Computed values

Eu3(BO3)2 (C2/c) / DFT-r2SCAN / bulk-to-shear modulus ratio: 2.51 / longitudinal sound velocity v_L: 4.54 km/s / S-wave velocity V_S: 2.32 km/s / average acoustic velocity: 2.60 km/s / T_D: 325 K / κ_min: 0.90 W m⁻¹ K⁻¹
Ca2CuGe3 (Fmmm) / DFT-r2SCAN (remark: metallic, and in good metals electrons carry most of the heat) / bulk-to-shear modulus ratio: 1.36 / longitudinal sound velocity v_L: 5.20 km/s / S-wave velocity V_S: 3.17 km/s / average acoustic velocity: 3.50 km/s / T_D: 375 K / κ_min: 0.83 W m⁻¹ K⁻¹
NaNpO2(CO3) (Pmn21) / DFT-r2SCAN / bulk-to-shear modulus ratio: 1.89 / longitudinal sound velocity v_L: 3.74 km/s / S-wave velocity V_S: 2.08 km/s / average acoustic velocity: 2.32 km/s / T_D: 285 K / κ_min: 0.75 W m⁻¹ K⁻¹
CuPt-ordered InGaP2 / DFT-r2SCAN / bulk-to-shear modulus ratio: 1.76 / longitudinal sound velocity v_L: 5.45 km/s / S-wave velocity V_S: 3.10 km/s / average acoustic velocity: 3.45 km/s / T_D: 361 K / κ_min: 0.80 W m⁻¹ K⁻¹
TiGeTe (P4/nmm) / r2SCAN+rVV10 (remark: metallic, and in good metals electrons carry most of the heat) / bulk-to-shear modulus ratio: 1.27 / longitudinal sound velocity v_L: 4.01 km/s / S-wave velocity V_S: 2.48 km/s / average acoustic velocity: 2.74 km/s / T_D: 297 K / κ_min: 0.66 W m⁻¹ K⁻¹
NbPd8Al2 (C2/m) / DFT-r2SCAN (remark: metallic, and in good metals electrons carry most of the heat) / bulk-to-shear modulus ratio: 3.14 / longitudinal sound velocity v_L: 5.05 km/s / S-wave velocity V_S: 2.39 km/s / average acoustic velocity: 2.68 km/s / T_D: 325 K / κ_min: 0.90 W m⁻¹ K⁻¹
Y2Ni3ZnGe4 (P-4m2) / DFT-r2SCAN (remark: metallic, and in good metals electrons carry most of the heat) / bulk-to-shear modulus ratio: 2.18 / longitudinal sound velocity v_L: 5.21 km/s / S-wave velocity V_S: 2.78 km/s / average acoustic velocity: 3.10 km/s / T_D: 365 K / κ_min: 0.93 W m⁻¹ K⁻¹
La3Rh2(CN)2N (I4/mmm) / DFT-r2SCAN (remark: metallic, and in good metals electrons carry most of the heat) / bulk-to-shear modulus ratio: 2.23 / longitudinal sound velocity v_L: 5.85 km/s / S-wave velocity V_S: 3.10 km/s / average acoustic velocity: 3.46 km/s / T_D: 422 K / κ_min: 1.1 W m⁻¹ K⁻¹
Rh4Zn2GaSi (P4/mmm) / DFT-r2SCAN (remark: metallic, and in good metals electrons carry most of the heat) / bulk-to-shear modulus ratio: 2.31 / longitudinal sound velocity v_L: 5.86 km/s / S-wave velocity V_S: 3.07 km/s / average acoustic velocity: 3.43 km/s / T_D: 434 K / κ_min: 1.2 W m⁻¹ K⁻¹
Y2AgZn3Ga4 (P-4m2) / DFT-r2SCAN (remark: metallic, and in good metals electrons carry most of the heat) / bulk-to-shear modulus ratio: 2.12 / longitudinal sound velocity v_L: 4.55 km/s / S-wave velocity V_S: 2.45 km/s / average acoustic velocity: 2.74 km/s / T_D: 309 K / κ_min: 0.76 W m⁻¹ K⁻¹
VCoPt6 (P4/mmm) / DFT-r2SCAN (remark: metallic, and in good metals electrons carry most of the heat) / bulk-to-shear modulus ratio: 2.32 / longitudinal sound velocity v_L: 4.66 km/s / S-wave velocity V_S: 2.44 km/s / average acoustic velocity: 2.73 km/s / T_D: 332 K / κ_min: 0.89 W m⁻¹ K⁻¹
Al2CTe (I-42d) / DFT-r2SCAN / bulk-to-shear modulus ratio: 1.61 / longitudinal sound velocity v_L: 6.38 km/s / S-wave velocity V_S: 3.72 km/s / average acoustic velocity: 4.12 km/s / T_D: 463 K / κ_min: 1.1 W m⁻¹ K⁻¹
Ta6CoSn2 (P-62m) / DFT-r2SCAN (remark: metallic, and in good metals electrons carry most of the heat) / bulk-to-shear modulus ratio: 2.52 / longitudinal sound velocity v_L: 4.50 km/s / S-wave velocity V_S: 2.29 km/s / average acoustic velocity: 2.57 km/s / T_D: 292 K / κ_min: 0.74 W m⁻¹ K⁻¹
MgNi2H3 (Cmce) / DFT-r2SCAN (remark: metallic, and in good metals electrons carry most of the heat) / bulk-to-shear modulus ratio: 2.02 / longitudinal sound velocity v_L: 6.33 km/s / S-wave velocity V_S: 3.46 km/s / average acoustic velocity: 3.86 km/s / T_D: 585 K / κ_min: 1.9 W m⁻¹ K⁻¹
InGaO3 (R-3) / DFT-r2SCAN / bulk-to-shear modulus ratio: 2.50 / longitudinal sound velocity v_L: 6.68 km/s / S-wave velocity V_S: 3.41 km/s / average acoustic velocity: 3.82 km/s / T_D: 510 K / κ_min: 1.5 W m⁻¹ K⁻¹
TiNiRhPt (Pmmm) / DFT-r2SCAN (remark: metallic, and in good metals electrons carry most of the heat) / bulk-to-shear modulus ratio: 1.88 / longitudinal sound velocity v_L: 5.73 km/s / S-wave velocity V_S: 3.19 km/s / average acoustic velocity: 3.56 km/s / T_D: 444 K / κ_min: 1.2 W m⁻¹ K⁻¹